| crystal | space group | case | theory | remark | magnetization M [μB per atom] |
|---|---|---|---|---|---|
| Co1 Cr3 | Cmcm | (001) surface, thickness t = 4.0 Å | PBEsol | doubtful | 0.42 |
| Cr2GaC | P63/mmc | - | B3LYP | in its own antiferromagnetic order | 0.00 |
| Mn3 Pt12 Si1 | P4/mmm | - | r2SCAN | - | 0.88 |
| O4 Te1 Ti1 | Pna21 | - | r2SCANh | - | 0.00 |
| Na2 O6 Si1 Te1 | R3 | - | HSE06 | - | 0.00 |
| Fe2Ga2Te5 | P2 | - | r2SCAN+rVV10 | - | 0.00 |
| Ga2 Lu1 Pd1 | Cmcm | - | r2SCAN | - | 0.00 |
| Ge3 K2 Pt3 | Cmcm | - | r2SCAN | - | 0.00 |